| compound | space group | case | theory | remark | result |
|---|---|---|---|---|---|
| SrMgAsF | #129 | 300 K | r2SCAN | - | lattice thermal conductivity along the a axis within a single 100 nm grain 5.1 W/(m·K); κL along b in a single 100 nm grain 5.1 W/(m·K); lattice contribution to the thermal conductivity along c within one grain of size 100 nm 1.4 W/(m·K) |
| CeInSn₂Br₈ | #10 | - | r2SCAN+U | - | Ce 5d electron count per atom (filled states) 1.6; Ce 4f electron count per atom (filled states) 1.2; mean energy of the filled cerium 4f states measured from the valence band edge -0.53 eV; In 5s electron count per atom (filled states) 1.9; mean energy of the filled indium 5s states measured from the valence band edge -2.39 eV; In 5p electron count per atom (filled states) 0.8 |
| hR3-calcium disilicide | - | - | r2SCAN+SOC | The undoped crystal's own electrons and holes change the coefficient by 10 μV/K or more up to 10²⁰ per cm³ at 300 K, up to 10²¹ at 600 K and up to 10²¹ at 900 K, and the second set's often at heavier doping and lower temperature too. Those values, of which some even have their sign reversed, hang on the overlap, and on giving electrons and holes the same relaxation time. r2SCAN can close a real gap | intrinsic a-axis thermopower at room temperature -62 uV/K; intrinsic a-axis thermopower at 600 K -94 uV/K; intrinsic a-axis thermopower at 900 K -110 uV/K; Seebeck tensor component Scc at room temperature without doping -8 uV/K; Seebeck tensor component Scc at 600 K without doping -9 uV/K; Seebeck tensor component Scc at 900 K without doping -7 uV/K |
| PuPtIn | #189 | - | r2SCAN | - | E_form -0.92 eV/atom |